Computed values

| formula | space group | method | volume of the conventional unit cell (hexagonal axes) [Å³] | number of formula units Z | volume per atom [Å³] |
|---|---|---|---|---|---|
| rhombohedral CsRbSr₂Br₆ | No. 155 | DFT-r2SCAN | 1222 | 3 | 40.73 |